At the HSE06 level, rhombohedral Ga6InP5As2 (R3m, no. 160) (-1.5% uniaxial strain along [11-20]) (remark: without LO-TO splitting) shows a maximum zone-center phonon frequency (no LO-TO splitting) of 388 cm⁻¹.
According to r2SCAN, orthorhombic Na2CuO4H4 (Pna2_1, no. 33) (remark: without LO-TO splitting) has a maximum zone-center phonon frequency (no LO-TO splitting) of 3785 cm⁻¹.